At the HSEsol level, orthorhombic EuGa2Se4 in Fddd, No. 70 shows a formation enthalpy of -1.21 eV atom⁻¹.

According to r²SCAN+U, hexagonal KCrO2 in P6_3/mmc, No. 194 has a formation enthalpy of -2.14 eV atom⁻¹.